At the r2SCAN level, monoclinic MgTi6S12 (space group C2/m, No. 12) shows a Ti 3d orbital occupancy per atom of 2.7, a S 3p orbital occupancy per atom of 4.6 and an occupied S 3p band center relative to the Fermi level of -3.63 eV. According to r2SCAN, monoclinic NaAgP2O6 (space group C2/c, No. 15) has an Ag 4d orbital occupancy per atom of 9.9, a DOS-weighted average of E − E_VBM over occupied Ag 4d states of -1.10 eV, a P 3p orbital occupancy per atom of 1.1, a DOS-weighted average of E − E_VBM over occupied P 3p states of -6.47 eV, an O 2p orbital occupancy per atom of 5.0 and a DOS-weighted average of E − E_VBM over occupied O 2p states of -4.05 eV. At the r²SCAN+rVV10 level, orthorhombic Eu5Sn2As6 (space group Pbam, No. 55) shows a Eu 5d orbital occupancy per atom of 1.5, a Eu 4f orbital occupancy per atom of 6.9, an occupied Eu 4f band center relative to the Fermi level of -0.37 eV, a Sn 5s orbital occupancy per atom of 1.2, an occupied Sn 5s band center relative to the Fermi level of -8.74 eV and a Sn 5p orbital occupancy per atom of 2.2. At the r2SCAN level, trigonal BaBiIO6 (space group P312, No. 149) shows an I 5p orbital occupancy per atom of 1.4, a DOS-weighted average of E − E_VBM over occupied I 5p states of -6.27 eV, an O 2p orbital occupancy per atom of 5.0 and a DOS-weighted average of E − E_VBM over occupied O 2p states of -2.61 eV. At the r²SCAN+rVV10 level, monoclinic SrMnGe2S6 (space group C2/c, No. 15) shows a Mn 3d orbital occupancy per atom of 5.3, a DOS-weighted average of E − E_VBM over occupied Mn 3d states of -2.41 eV, a Ge 4s orbital occupancy per atom of 1.2, a DOS-weighted average of E − E_VBM over occupied Ge 4s states of -10.07 eV, a Ge 4p orbital occupancy per atom of 2.1 and a S 3p orbital occupancy per atom of 4.8. At the r2SCAN level, cubic V6FeIn (space group Pm-3, No. 200) shows an In 5p orbital occupancy per atom of 2.7 and an occupied In 5p band center relative to the Fermi level of -3.09 eV. According to r2SCAN, orthorhombic SrGeO2S (space group Cmcm, No. 63) has a Ge 4s orbital occupancy per atom of 0.7, a DOS-weighted average of E − E_VBM over occupied Ge 4s states of -8.14 eV, a Ge 4p orbital occupancy per atom of 1.2, a DOS-weighted average of E − E_VBM over occupied Ge 4p states of -5.04 eV, an O 2p orbital occupancy per atom of 5.1 and a DOS-weighted average of E − E_VBM over occupied O 2p states of -3.09 eV. At the r2SCAN level, hexagonal Ba2Sr3Ge3Si4 (space group P-62m, No. 189) shows a Si 3p orbital occupancy per atom of 3.3 and an occupied Si 3p band center relative to the Fermi level of -3.10 eV. According to r²SCAN+U+rVV10, monoclinic VI3 (space group C2/c, No. 15) has a V 3d orbital occupancy per atom of 3.6, a DOS-weighted average of E − E_VBM over occupied V 3d states of -1.89 eV, an I 5p orbital occupancy per atom of 5.3 and a DOS-weighted average of E − E_VBM over occupied I 5p states of -2.02 eV. According to r2SCAN, tetragonal Sr5SnSi2 (space group I4/mcm, No. 140) has a Sn 5s orbital occupancy per atom of 1.7, an occupied Sn 5s band center relative to the Fermi level of -6.60 eV, a Sn 5p orbital occupancy per atom of 4.4, an occupied Sn 5p band center relative to the Fermi level of -1.11 eV, a Si 3p orbital occupancy per atom of 4.1 and an occupied Si 3p band center relative to the Fermi level of -1.40 eV. At the r²SCAN+rVV10 level, rhombohedral TiV3Se8 (space group R-3m, No. 166) shows a Ti 3d orbital occupancy per atom of 2.7, an occupied Ti 3d band center relative to the Fermi level of -2.72 eV, a V 3d orbital occupancy per atom of 3.8, an occupied V 3d band center relative to the Fermi level of -2.25 eV, a Se 4p orbital occupancy per atom of 4.4 and an occupied Se 4p band center relative to the Fermi level of -2.96 eV. According to r²SCAN+U, YbV2O6 (space group C2/m) has an Yb 5d orbital occupancy per atom of 1.0, an occupied Yb 5d band center relative to the Fermi level of -5.26 eV, an Yb 4f orbital occupancy per atom of 13.2, an occupied Yb 4f band center relative to the Fermi level of -1.34 eV, a V 3d orbital occupancy per atom of 2.9 and an occupied V 3d band center relative to the Fermi level of -5.43 eV. According to r2SCAN, tetragonal CaY2CSb (space group P4/mmm, No. 123) has an Y 4d orbital occupancy per atom of 2.1, a C 2p orbital occupancy per atom of 3.6, an occupied C 2p band center relative to the Fermi level of -2.35 eV, a Sb 5s orbital occupancy per atom of 1.6, an occupied Sb 5s band center relative to the Fermi level of -10.14 eV and a Sb 5p orbital occupancy per atom of 4.1. According to r2SCAN, tetragonal ScHfZn2 (space group P4/mmm, No. 123) has a Sc 3d orbital occupancy per atom of 2.2, an occupied Sc 3d band center relative to the Fermi level of -1.58 eV, a Hf 5d orbital occupancy per atom of 3.6, an occupied Hf 5d band center relative to the Fermi level of -1.82 eV, a Zn 3d orbital occupancy per atom of 9.9 and an occupied Zn 3d band center relative to the Fermi level of -7.25 eV. According to r2SCAN, cubic Laves phase SrPd2 (space group Fd-3m, No. 227) has a Pd 4d orbital occupancy per atom of 9.5 and an occupied Pd 4d band center relative to the Fermi level of -2.72 eV. At the r2SCAN level, orthorhombic SrAgAl3 (space group Cmcm, No. 63) shows an Ag 4d orbital occupancy per atom of 9.8, an occupied Ag 4d band center relative to the Fermi level of -5.61 eV, an Al 3p orbital occupancy per atom of 2.5 and an occupied Al 3p band center relative to the Fermi level of -2.79 eV. According to r2SCAN, hexagonal Sc3Ru3As2P (space group P-62m, No. 189) has an As 4p orbital occupancy per atom of 3.9, an occupied As 4p band center relative to the Fermi level of -4.30 eV, a P 3p orbital occupancy per atom of 3.4 and an occupied P 3p band center relative to the Fermi level of -5.60 eV. According to r2SCAN, LaPtGa (space group Pnma) has a La 5d orbital occupancy per atom of 2.2, an occupied La 5d band center relative to the Fermi level of -2.81 eV, a La 4f orbital occupancy per atom of 0.2, an occupied La 4f band center relative to the Fermi level of -2.10 eV, a Pt 5d orbital occupancy per atom of 8.9 and an occupied Pt 5d band center relative to the Fermi level of -3.54 eV. According to r2SCAN, orthorhombic EuPtSn (space group Pnma, No. 62) has a Eu 5d orbital occupancy per atom of 1.7, an occupied Eu 5d band center relative to the Fermi level of -3.04 eV, a Eu 4f orbital occupancy per atom of 6.8, an occupied Eu 4f band center relative to the Fermi level of -0.35 eV, a Pt 5d orbital occupancy per atom of 9.0 and an occupied Pt 5d band center relative to the Fermi level of -3.31 eV. According to r2SCAN, orthorhombic Rh3GeBi2 (space group Cmc21, No. 36) has a Rh 4d orbital occupancy per atom of 8.4, an occupied Rh 4d band center relative to the Fermi level of -2.50 eV, a Ge 4s orbital occupancy per atom of 1.4, an occupied Ge 4s band center relative to the Fermi level of -9.22 eV, a Ge 4p orbital occupancy per atom of 2.6 and an occupied Ge 4p band center relative to the Fermi level of -3.80 eV. According to r²SCAN+rVV10, orthorhombic CsK2MgBr5 (space group Immm, No. 71) has a Cs 5p orbital occupancy per atom of 6.0, a DOS-weighted average of E − E_VBM over occupied Cs 5p states of -6.64 eV, a K 3p orbital occupancy per atom of 6.0, a DOS-weighted average of E − E_VBM over occupied K 3p states of -11.99 eV, a Br 4p orbital occupancy per atom of 5.8 and a DOS-weighted average of E − E_VBM over occupied Br 4p states of -1.12 eV. According to r2SCAN, monoclinic TiVAl (space group C2/m, No. 12) has a Ti 3d orbital occupancy per atom of 2.9, an occupied Ti 3d band center relative to the Fermi level of -1.56 eV, a V 3d orbital occupancy per atom of 3.9, an occupied V 3d band center relative to the Fermi level of -1.63 eV, an Al 3p orbital occupancy per atom of 2.6 and an occupied Al 3p band center relative to the Fermi level of -2.82 eV. At the r2SCAN level, tetragonal Y3ScZn2 (space group P4/mmm, No. 123) shows an Y 4d orbital occupancy per atom of 2.4, an occupied Y 4d band center relative to the Fermi level of -1.38 eV, a Sc 3d orbital occupancy per atom of 1.7, an occupied Sc 3d band center relative to the Fermi level of -0.76 eV, a Zn 3d orbital occupancy per atom of 9.9 and an occupied Zn 3d band center relative to the Fermi level of -7.16 eV. According to r2SCAN, tetragonal Sc5NS4 (space group I4/m, No. 87) has a Sc 3d orbital occupancy per atom of 1.7, an occupied Sc 3d band center relative to the Fermi level of -3.33 eV, a N 2p orbital occupancy per atom of 4.2, an occupied N 2p band center relative to the Fermi level of -4.35 eV, a S 3p orbital occupancy per atom of 4.8 and an occupied S 3p band center relative to the Fermi level of -5.51 eV. According to r2SCAN, tetragonal SrEuCl2F2 (space group P4mm, No. 99) has a F 2p orbital occupancy per atom of 5.7 and a DOS-weighted average of E − E_VBM over occupied F 2p states of -7.45 eV. At the r2SCAN level, Sr2UO5 (space group P21/c) shows a U 6d orbital occupancy per atom of 1.7, a DOS-weighted average of E − E_VBM over occupied U 6d states of -2.94 eV, a U 5f orbital occupancy per atom of 2.5, a DOS-weighted average of E − E_VBM over occupied U 5f states of -1.60 eV, an O 2p orbital occupancy per atom of 4.8 and a DOS-weighted average of E − E_VBM over occupied O 2p states of -1.76 eV. At the r2SCAN level, tetragonal HfTi2Ru3 (space group P4/mmm, No. 123) shows a Hf 5d orbital occupancy per atom of 2.9, an occupied Hf 5d band center relative to the Fermi level of -3.15 eV, a Ti 3d orbital occupancy per atom of 2.7, an occupied Ti 3d band center relative to the Fermi level of -2.72 eV, a Ru 4d orbital occupancy per atom of 7.4 and an occupied Ru 4d band center relative to the Fermi level of -2.98 eV. At the r2SCAN level, orthorhombic Sr6Pt2In (space group Immm, No. 71) shows a Pt 5d orbital occupancy per atom of 9.5, an occupied Pt 5d band center relative to the Fermi level of -2.84 eV, an In 5s orbital occupancy per atom of 1.7, an occupied In 5s band center relative to the Fermi level of -5.06 eV, an In 5p orbital occupancy per atom of 3.4 and an occupied In 5p band center relative to the Fermi level of -0.99 eV. According to r2SCAN, tetragonal Zr2RuPtBi2 (space group I-42d, No. 122) has a Zr 4d orbital occupancy per atom of 3.0, a DOS-weighted average of E − E_VBM over occupied Zr 4d states of -1.98 eV, a Ru 4d orbital occupancy per atom of 7.6, a DOS-weighted average of E − E_VBM over occupied Ru 4d states of -1.78 eV, a Pt 5d orbital occupancy per atom of 8.9 and a DOS-weighted average of E − E_VBM over occupied Pt 5d states of -3.86 eV. According to r2SCAN, LaRhPdSn (space group P-6m2) has a La 5d orbital occupancy per atom of 2.0, an occupied La 5d band center relative to the Fermi level of -2.49 eV, a La 4f orbital occupancy per atom of 0.2, an occupied La 4f band center relative to the Fermi level of -2.02 eV, a Rh 4d orbital occupancy per atom of 8.4 and an occupied Rh 4d band center relative to the Fermi level of -2.19 eV. According to r2SCAN, tetragonal Mg14GaSn (space group P4/mmm, No. 123) has a Sn 5p orbital occupancy per atom of 4.2 and an occupied Sn 5p band center relative to the Fermi level of -2.89 eV. At the r²SCAN+U+rVV10 level, monoclinic Rb3Tl3CrBr8 (space group C2/m, No. 12) shows a Rb 4p orbital occupancy per atom of 6.0, a DOS-weighted average of E − E_VBM over occupied Rb 4p states of -10.68 eV, a Tl 6s orbital occupancy per atom of 2.0, a DOS-weighted average of E − E_VBM over occupied Tl 6s states of -4.44 eV, a Tl 6p orbital occupancy per atom of 0.8 and a Cr 3d orbital occupancy per atom of 4.6.